RbZnSO4Cl [P2_1/c] by r2SCAN meta-GGA => ΔE_hull 0.0 meV/atom, cohesive energy of the solid 4.01 eV per atom, density ρ 3.21 g cm⁻³
C18H14BrNO2 [P-1] by r2SCAN+rVV10 => ΔE_hull 271 meV/atom, cohesive energy of the solid 5.16 eV per atom, density ρ 1.64 g cm⁻³